{"compound": "Li2ZnGeO4", "space_group": "Pmn2_1", "system": "at 600 K", "method": "r2SCAN", "size of cubic forces relative to harmonic forces in per cent for classical thermal motion": 26, "percent of heat-carrying phonon scattering due to four-phonon processes": 10, "100 × κ_C/(κ_P + κ_C)": 6}
{"compound": "type-IV clathrate Si", "space_group": "P6/mmm", "system": "at 300 K", "method": "r2SCAN", "size of cubic forces relative to harmonic forces in per cent for classical thermal motion": 15, "percent of heat-carrying phonon scattering due to four-phonon processes": 5, "100 × κ_C/(κ_P + κ_C)": 1}
{"compound": "Mn4Nb2O9", "space_group": "P-3c1", "system": "at 600 K", "method": "r²SCAN+U", "size of cubic forces relative to harmonic forces in per cent for classical thermal motion": 24, "percent of heat-carrying phonon scattering due to four-phonon processes": 16, "100 × κ_C/(κ_P + κ_C)": 37}
{"compound": "PdPtF6", "space_group": "P21/c", "system": "at 300 K", "method": "r2SCAN", "size of cubic forces relative to harmonic forces in per cent for classical thermal motion": 17, "percent of heat-carrying phonon scattering due to four-phonon processes": 15, "100 × κ_C/(κ_P + κ_C)": 5}
{"compound": "CdIn2GeN4", "space_group": "I-42m", "system": "at 600 K", "method": "r2SCAN", "size of cubic forces relative to harmonic forces in per cent for classical thermal motion": 23, "percent of heat-carrying phonon scattering due to four-phonon processes": 11, "100 × κ_C/(κ_P + κ_C)": 1}
{"compound": "HgAu2F8", "space_group": "P4/mcc", "system": "at 300 K", "method": "r2SCAN", "size of cubic forces relative to harmonic forces in per cent for classical thermal motion": 18, "percent of heat-carrying phonon scattering due to four-phonon processes": 20, "100 × κ_C/(κ_P + κ_C)": 26}
{"compound": "Ba7Zr(BO3)6", "space_group": "R-3", "system": "at 300 K", "method": "r2SCAN", "size of cubic forces relative to harmonic forces in per cent for classical thermal motion": 14, "percent of heat-carrying phonon scattering due to four-phonon processes": 16, "100 × κ_C/(κ_P + κ_C)": 33}
{"compound": "CuMg2V2O8", "space_group": "P21/c", "system": "at 300 K", "method": "r2SCAN", "size of cubic forces relative to harmonic forces in per cent for classical thermal motion": 15, "percent of heat-carrying phonon scattering due to four-phonon processes": 7, "100 × κ_C/(κ_P + κ_C)": 8}
{"compound": "Ca2VN3", "space_group": "C2/c", "system": "at 600 K", "method": "r2SCAN", "size of cubic forces relative to harmonic forces in per cent for classical thermal motion": 18, "percent of heat-carrying phonon scattering due to four-phonon processes": 15, "100 × κ_C/(κ_P + κ_C)": 38}
{"compound": "arsenopyrite-type RuAsS", "system": "at 600 K", "method": "r2SCAN", "size of cubic forces relative to harmonic forces in per cent for classical thermal motion": 16, "percent of heat-carrying phonon scattering due to four-phonon processes": 4, "100 × κ_C/(κ_P + κ_C)": 1}
{"compound": "La2O2(SO4)", "space_group": "C2/c", "system": "at 600 K", "method": "r2SCAN", "size of cubic forces relative to harmonic forces in per cent for classical thermal motion": 19, "percent of heat-carrying phonon scattering due to four-phonon processes": 19, "100 × κ_C/(κ_P + κ_C)": 24}
{"compound": "RbLi2Ga2(BO3)3", "space_group": "P2/c", "system": "at 300 K", "method": "r2SCAN", "size of cubic forces relative to harmonic forces in per cent for classical thermal motion": 15}